Simulation summary

* IrMn intermetallic in P4/mmm: PBEsol+DMFT largest persistent d-electron local moment in the paramagnet 1.731 Bohr magnetons, largest instantaneous d-shell magnetic moment 2.611 Bohr magnetons, quasiparticle mass enhancement factor m*/mb 3.334
* Ba4InI2Br in P2/m: r2SCAN+rVV10 reflectivity at 450 nm 18 %, reflectivity at 550 nm 24 %, reflectivity at 633 nm 25 %, reflectivity at 650 nm 27 %
* Cr6CN in P-1: r²SCAN crystallographic density Dx 6.23 g/cc
* non-crystalline Al₀.₆₁Mg₀.₁₇B₀.₁₄Si₀.₀₈O₁.₄₅₅: r2SCAN+rVV10 (remark: a learned potential made the glass) mass density ρm 2.88 g/cc
* Sc2CoGe3 in Cm: r²SCAN germanium 4p occupation number per atom 2.9, occupied Ge 4p band center relative to the Fermi level -3.50 eV
* CsV3O8 in P21/m, at 600 K: r²SCAN frequency at 50% cumulative lattice thermal conductivity 51 cm⁻¹, frequency at 90% cumulative lattice thermal conductivity 558 cm⁻¹
* molybdenum manganese iridium germanide (MoMnIrGe) in F-43m: HSE06 (remark: doubtful: it includes the strain energy of another functional's geometry) ΔEf -0.27 eV atom⁻¹
* magnesium iron titanium oxide (MgFeTi₄O₁₀) in Amm2: G0W0 from HSE06 G0W0/HSE06 lowest spin-allowed direct bandgap 1.83 eV, CBM exchange splitting (G0W0, HSE06 starting point) 0.00 eV, G0W0 quasiparticle band gap with an HSE06 starting point 1.82 eV, valence band edge spin splitting (HSE06+G0W0) 0.00 eV